Computed values

We ran AFQMC on the volume (with the RPA's size correction) on MgAl2GeN4 (space group Pmn21) and found that its AFQMC equilibrium volume is 11.14 A^3/atom, its relative change in cell volume on going from DFT to auxiliary-field QMC is 0.9 % and its bulk modulus K calculated with AFQMC is 186.7 GPa.